First-principles data

BiSc3S6 [P21/m] by r²SCAN+rVV10 -> magnetic moment per formula unit 0.00 μB